Calculated properties

Within r2SCAN+rVV10, lead titanate (space group P2$_{1}$/m, no. 11) is found to have a calculated least direct gap of 3.06 eV and a calculated band gap with spin-orbit coupling of 2.71 eV. Li$_{9}$Al$_{4}$ (space group C2/m, no. 12) was studied in r²SCAN, where its elastic constant (C44) equals 48.1 GPa, its elastic constant (C55) equals 33.7 GPa, its elastic constant (C66) equals 11.3 GPa, its elastic constant (C15) equals 3.4 GPa, its elastic constant (C25) equals 5.4 GPa and its elastic constant (C35) equals -9.8 GPa. Within r2SCAN+rVV10, CsTiSbO$_{4}$ (space group P2$_{1}$/m, no. 11) is found to have a mean Bader basin volume (Cs) of 33.8 Å³, a mean Bader basin volume (Ti) of 8.4 Å³, a mean Bader basin volume (Sb) of 24.2 Å³ and a mean Bader basin volume (O) of 17.1 Å³. Ca4Ga3Al (space group Pmm2) was studied in r²SCAN, where its mean Bader basin volume (Ca) equals 16.1 Å³, its mean Bader basin volume (Ga) equals 37.1 Å³ and its mean Bader basin volume (Al) equals 33.7 Å³. CuMgFeO$_{3}$ (space group Cm, no. 8) was studied in r2SCAN+U, where its largest atomic moment equals 3.91 μB, its magnetisation equals 0.00 T and its lead of parallel spins over the best other order equals -40 meV per magnetic atom. Within r2SCAN+rVV10, C8H23AgN2O5 (space group P-1) is found to have a nearest neighbours (O–H) of 0.97 Å, a nearest neighbours (N–H) of 1.02 Å, a nearest neighbours (C–H) of 1.09 Å, a nearest neighbours (C–O) of 1.26 Å and a nearest neighbours (Ag–N) of 2.16 Å. Within r2SCAN+U+rVV10, CsTl$_{2}$MnI$_{8}$ (space group P2/m, no. 10) is found to have a nearest neighbours (Mn–I) of 2.84 Å, a nearest neighbours (I–I) of 3.31 Å, a nearest neighbours (Tl–I) of 3.48 Å and a nearest neighbours (Cs–I) of 3.81 Å. tetragonal In(101) on tetragonal NbO$_{2}$(100) was studied in r2SCAN+rVV10, where its shortest distance across equals 2.33 Å and its interface dipole equals 0.09 eV. Tl$_{2}$Cu$_{3}$(SeO$_{3}$)$_{6}$ (space group P$\bar{1}$, no. 2) was studied in r²SCAN, where its hole mass (at 29° from a) equals 8.6 m_e and its hole mass (at 40° from the normal to the ab plane) equals 40 m_e. Co on La's site in La3AgSiS7 (space group P63) was studied in r2SCAN with HSE06 band edges (remark: further charges may be stable), where its zero phonon line (hole capture at charge -2) equals 2.01 eV, its relaxation energy (hole capture at charge -2) equals 0.58 eV, its mean phonon energy (hole capture at charge -2) equals 20 meV, its lower bound on the Huang Rhys factor (hole capture at charge -2) equals 29.1, its classical barrier to nonradiative capture (hole capture at charge -2) equals 0.89 eV and its emission peak if radiative (hole capture at charge -2) equals 1.44 eV. Within r²SCAN, Cu$_{2}$RhGe (space group Fmmm, no. 69) is found to have a permittivity at 633 nm (ε1) of 0.47 and a permittivity at 633 nm (ε2) of 20. BAsO$_{3}$ (space group P2$_{1}$/c, no. 14) was studied in r2SCAN+rVV10, where its shear modulus equals 17.2 GPa, its Young's modulus equals 42.1 GPa, its Poisson ratio equals 0.23, its density equals 3.56 g/cm³, its hydrostatic bulk modulus equals 24.6 GPa and its universal anisotropy index equals 4.6.